Computed values

Crystal  Space group  Functional  Result
RhFeCuS4  P4_122  DFT (r2SCAN)  distance to the next valence band of its spin 0.00 eV
BiKIF3  C2/m  r2SCAN shifted to the HSE06 gap  refractive index at long wavelengths 1.93; electronic permittivity 3.72; refractive index at 589 nm 2.00; birefringence at long wavelengths 0.103; birefringence at 589 nm 0.136; Abbe number 17
Yb2OsB6  Pbam  DFT (r2SCAN)  states at the Fermi level 0.78 per eV per atom
PtSrSi2  R-3m  DFT (r2SCAN)  mean Bader charge (Sr) 1.37 e; mean Bader charge (Pt) -1.85 e; mean Bader charge (Si) 0.24 e